DFT results

rhombohedral B$_{2}$Fe [R$\bar{3}$m, rhombohedral] was studied in r2SCAN, where its softest optical mode frequency at q = 0 (negative if unstable) equals 245.9 cm^-1.

orthorhombic NO$_{3}$Sr$_{2}$Ta [Cmcm, orthorhombic] (-3.6% biaxial strain in the (010) plane, other dimensions held) was studied in r2SCAN, where its softest optical mode frequency at q = 0 (negative if unstable) equals -44.12 cm^-1.

cubic CaGaInLa [F$\bar{4}$3m, cubic] was studied in PBEsol, where its softest optical mode frequency at q = 0 (negative if unstable) equals 96.16 cm^-1, its electron-phonon coupling constant λ equals 0.785 and its electronic MFP λ$_{e}$ (T = 300 K) equals 3.184 nm.

rhombohedral Ni$_{3}$SiZn$_{2}$ [R$\bar{3}$m, rhombohedral] was studied in PBEsol, where its softest optical mode frequency at q = 0 (negative if unstable) equals 19.23 cm^-1.

Within AM05, tetragonal In$_{2}$O$_{5}$Sr$_{2}$ [P4/mmm, tetragonal] is found to have a softest optical mode frequency at q = 0 (negative if unstable) of -113.9 cm^-1.

Within r2SCAN, cubic Ni$_{2}$SnTa [Fm$\bar{3}$m, cubic] is found to have a softest optical mode frequency at q = 0 (negative if unstable) of 129.4 cm^-1.

tetragonal H$_{4}$Lu$_{2}$S$_{2}$Sr [I4/mmm, tetragonal] (+0.5% uniaxial strain along [100]) was studied in CHGNet 0.3.0 (machine-learned potential), where its softest optical mode frequency at q = 0 (negative if unstable) equals -135.3 cm^-1.

rhombohedral Pd$_{3}$Se$_{2}$ [R32, rhombohedral] was studied in HSEsol, where its softest optical mode frequency at q = 0 (negative if unstable) equals 121.1 cm^-1.

TaRuNiCu [Pmmm] (-1.6% biaxial strain in the (001) plane) was studied in PET-OMat-S (machine-learned potential), where its softest optical mode frequency at q = 0 (negative if unstable) equals 134.3 cm^-1.

Within r2SCAN, rhombohedral B$_{2}$CaO$_{6}$Zr [R$\bar{3}$c, rhombohedral] is found to have a softest optical mode frequency at q = 0 (negative if unstable) of 57.25 cm^-1.

LiZnPO4 [I-4] was studied in MACE-MPA-0 (machine-learned potential), where its softest optical mode frequency at q = 0 (negative if unstable) equals 166.4 cm^-1.

Within vdW-DF-cx, antifluorite CMg$_{2}$ (+3% biaxial strain in the (001) plane) is found to have a softest optical mode frequency at q = 0 (negative if unstable) of 334.6 cm^-1.

Within PET-OMat-S (machine-learned potential), Er2SbSe [R-3m] is found to have a softest optical mode frequency at q = 0 (negative if unstable) of 85.38 cm^-1.

Within PBEsol, rhombohedral AlCMo$_{2}$ [R$\bar{3}$m, rhombohedral] is found to have a softest optical mode frequency at q = 0 (negative if unstable) of 143.0 cm^-1.

monoclinic AsBiLu$_{4}$PSb [P2/m, monoclinic] (on the lattice of Sc4PAsBiSb) was studied in r2SCAN, where its softest optical mode frequency at q = 0 (negative if unstable) equals 65.19 cm^-1.

cubic H$_{6}$RuSr$_{2}$ [Fm$\bar{3}$m, cubic] (+2% biaxial strain in the (001) plane) was studied in PBEsol, where its softest optical mode frequency at q = 0 (negative if unstable) equals 125.9 cm^-1, its mean high-frequency relative permittivity equals 4.413, its polarization-averaged long-wavelength refractive index equals 2.101 and its Δn (n$_{e}$ − n$_{o}$) equals -0.007.

Within PET-MAD-S 1.6 (machine-learned potential), RbAgTe [P-6m2] is found to have a softest optical mode frequency at q = 0 (negative if unstable) of 62.08 cm^-1, an average lattice thermal conductivity at 300 K of 1.351 W/m·K, a κ$_{ph}$(300 K) perpendicular to the c axis of 1.688 W/m·K, a phonon thermal conductivity along the c-axis at 300 K of 0.677 W/m·K and a lattice thermal conductivity (κ$_{xx}$ + κ$_{yy}$ + κ$_{zz}$)/3 at 300 K with one isotope per element of 1.360 W/m·K.

trigonal BaMgPd$_{2}$Zn$_{2}$ [P$\bar{3}$m1, trigonal] (+0.5% biaxial strain in the (11-20) plane) was studied in PET-OMat-S (machine-learned potential), where its softest optical mode frequency at q = 0 (negative if unstable) equals 58.44 cm^-1.

Within PBEsol, tetragonal In$_{2}$La$_{5}$N$_{2}$Sc [I4/mmm, tetragonal] is found to have a softest optical mode frequency at q = 0 (negative if unstable) of 35.28 cm^-1.

Within PBEsol, rhombohedral As$_{2}$GaIn [R$\bar{3}$m, rhombohedral] is found to have a softest optical mode frequency at q = 0 (negative if unstable) of 79.58 cm^-1, an ab-plane electron-phonon resistivity at 300 K of 30.10 μΩ·cm, a phonon resistivity ρ$_{ph}$ parallel to c at T = 300 K of 29.48 μΩ·cm, an electron-phonon coupling constant λ of 1.434 and an electronic MFP λ$_{e}$ (T = 300 K) of 3.023 nm.

VPt3 [Pm-3m] was studied in MACE-MPA-0 (machine-learned potential), where its softest optical mode frequency at q = 0 (negative if unstable) equals 114.7 cm^-1.

Within rVV10, monoclinic C$_{4}$H$_{12}$Br$_{4}$CuN$_{2}$ [C2/c, monoclinic] is found to have a softest optical mode frequency at q = 0 (negative if unstable) of 28.59 cm^-1.

tetragonal MgZn$_{6}$Zr [P4/mmm, tetragonal] was studied in PET-OMat-S (machine-learned potential), where its softest optical mode frequency at q = 0 (negative if unstable) equals 81.77 cm^-1.

tetragonal BaHHgP [P4/nmm, tetragonal] was studied in HSE06, where its softest optical mode frequency at q = 0 (negative if unstable) equals 23.07 cm^-1.